Computed values

## CaY2O4 (Cmcm), V(O) defect, Wyckoff position 4c at (0, 0.47, 0.25)
r2SCAN with HSE06 band edges results
remark: further charges may be stable
charge-state transition level (2+/+) referenced to the VBM: 3.01 eV
charge-state transition level (2+/+) under the CBM: 1.71 eV
charge-state transition level (+/0) referenced to the VBM: 4.41 eV
charge-state transition level (+/0) under the CBM: 0.31 eV

## CsErCdTe3 (Cmcm), N(Te) defect, crystallographic site 8f, atomic coordinates (0, 0.38, 0.54)
r2SCAN+rVV10 with HSE06 band edges results
remark: further charges may be stable; 4f levels left out
charge-state transition level (+/-) referenced to the VBM: 0.28 eV
charge-state transition level (+/-) under the CBM: 1.92 eV

## xenotime YPO4 (I41/amd), Mg on Y's site
DD-RSH-CAM results
remark: further charges may be stable
charge-state transition level (0/-) referenced to the VBM: 2.08 eV
charge-state transition level (0/-) under the CBM: 7.96 eV

## RbLiHfS3 (Cmcm), Li on Rb's site
r2SCAN with HSE06 band edges results
charge-state transition level (+/0) referenced to the VBM: 0.20 eV
charge-state transition level (+/0) under the CBM: 2.31 eV

## LiGeBO4 (I-4), V(B) defect
HSE06 results
remark: further charges may be stable
charge-state transition level (-/2-) referenced to the VBM: 3.52 eV
charge-state transition level (-/2-) under the CBM: 3.27 eV
charge-state transition level (2-/3-) referenced to the VBM: 3.57 eV
charge-state transition level (2-/3-) under the CBM: 3.21 eV

## wurtzite-stannite Cu2CdSiSe4, Cr(Cu) defect
r2SCAN with HSE06 band edges results
charge-state transition level (+/0) referenced to the VBM: 0.81 eV
charge-state transition level (+/0) under the CBM: 0.76 eV

## RbNaS (P4/nmm), F on S's site
r2SCAN+rVV10 with HSE06 band edges results
charge-state transition level (+/0) referenced to the VBM: 2.72 eV
charge-state transition level (+/0) under the CBM: 0.74 eV

## SrTiO3 (R-3c), Co on Ti's site
r2SCAN with HSE06 band edges results
remark: further charges may be stable; By its imaginary polar vibration the perfect crystal would distort at 0 K, and these numbers are for the undistorted form
charge-state transition level (-/2-) referenced to the VBM: 2.43 eV
charge-state transition level (-/2-) under the CBM: 0.98 eV
charge-state transition level (2-/3-) referenced to the VBM: 3.22 eV
charge-state transition level (2-/3-) under the CBM: 0.18 eV

## RuP3 (P-1), S on P's site, site 2i at 0.18 0.05 0.94
r2SCAN with HSE06 band edges results
remark: further charges may be stable
charge-state transition level (+/0) referenced to the VBM: 1.91 eV
charge-state transition level (+/0) under the CBM: 0.02 eV

## MgCd3O4 (Pmmm), Li on Mg's site
r2SCAN with HSE06 band edges results
charge-state transition level (0/-) referenced to the VBM: 0.01 eV
charge-state transition level (0/-) under the CBM: 1.27 eV

## 4H-SiC (P63mc), vanadium (V, which isn't a vacancy) on Si's site next to a vacancy of C
r2SCAN results
charge-state transition level (2+/+) referenced to the VBM: -0.01 eV
charge-state transition level (+/0) referenced to the VBM: 1.04 eV
charge-state transition level (0/-) referenced to the VBM: 1.25 eV
charge-state transition level (-/2-) referenced to the VBM: 2.34 eV

## Rb2Li14Pb3O14 (Immm), N on O's site, site 8l at 0 0.19 0.37
DD-RSH-CAM results
remark: further charges may be stable
charge-state transition level (0/-) referenced to the VBM: 3.22 eV
charge-state transition level (0/-) under the CBM: 1.79 eV

## Ba2Mg(BO3)2 (R-3m), Be(B) defect
r2SCAN with HSE06 band edges results
remark: further charges may be stable
charge-state transition level (0/-) referenced to the VBM: 1.32 eV
charge-state transition level (0/-) under the CBM: 5.28 eV

## Ga2TeSe2 (I4_1md), Te(Ga) defect
DD-RSH-CAM results
remark: From another starting structure this defect rearranged the whole cell, so a lower form exists, its energies are upper limits, and its levels may be wrong
charge-state transition level (0/-) referenced to the VBM: 1.21 eV
charge-state transition level (0/-) under the CBM: 1.74 eV
charge-state transition level (-/3-) referenced to the VBM: 2.10 eV
charge-state transition level (-/3-) under the CBM: 0.85 eV

## AgCdInSe3 (Cm), In(Cd) defect
r2SCAN+rVV10 with HSE06 band edges results
charge-state transition level (+/0) referenced to the VBM: 0.73 eV
charge-state transition level (+/0) under the CBM: 0.01 eV

## Cu2MgSiS4 (I-42m), Al(Mg) defect
DD-RSH-CAM results
remark: further charges may be stable
charge-state transition level (+/0) referenced to the VBM: 2.92 eV
charge-state transition level (+/0) under the CBM: 0.82 eV
charge-state transition level (0/-) referenced to the VBM: 3.44 eV
charge-state transition level (0/-) under the CBM: 0.31 eV